DFT results

orthorhombic Ga3Al2P3S3 [Pmm2, orthorhombic]
functional: DFT-r2SCAN
maximum TSM electromechanical coupling k²: 1.8 %
highest e31,f under substrate clamping: 0.23 C/m2
maximum energy harvesting figure of merit: 0.67 GPa

PbTi2RuO6 [Fm-3m], at 8 GPa
functional: DFT-r2SCAN
electronic DOS in a window of about ±0.2 eV centered on the Fermi energy: 0.306 states/eV per atom
spin polarization near the Fermi level: -100 %
maximum site-projected spin moment: 3.322 μ_B

rhombohedral Ti2NbN [R-3m, rhombohedral]
functional: DFT-r2SCAN
zz component of the Ti electric-field-gradient tensor in its principal axis system: -0.03 ×10²¹ V/m²
zz component of the Nb electric-field-gradient tensor in its principal axis system: -2.24 ×10²¹ V/m²
quadrupole asymmetry parameter for niobium: 0.00
modulus of the niobium nuclear quadrupole coupling e²Qq/h: 17.4 MHz
Nb NQR frequency ν_NQR (highest line): 2.89 MHz
zz component of the N electric-field-gradient tensor in its principal axis system: -0.15 ×10²¹ V/m²

orthorhombic NaGaTe2 [Cmc2_1, orthorhombic]
functional: DFT-r2SCAN
heat of formation: -0.7 eV/atom